Computed values

DFT-HSE06 gives NaLiMg4Ga2Te8 (P-42m) a calculated energy gap of 2.70 eV. DFT-r2SCAN predicts that orthorhombic Pd$_4$Se (Fdd2, orthorhombic) has an electric field gradient (EFG) V$_{zz}$ at selenium nuclei of -6.55 ×10²¹ V/m² and a Se quadrupolar asymmetry parameter η$_Q$ of 0.03. DFT-r2SCAN predicts that orthorhombic Ca$_3$Ni$_6$Sn$_5$ (Immm, orthorhombic) has an interband part of Im ε(ω) at a photon energy of 3 eV of 11 and an interband part of Im ε(ω) at a photon energy of 5 eV of 6.8. r2SCAN+rVV10 predicts that tetragonal Cs$_4$GeSe$_4$ (P4$_2$/nmc, tetragonal) has an energy above the convex hull of 16 meV per atom, a cohesive energy E$_c$ of 3.21 eV per atom and a ρ of 4.25 g/cm^3.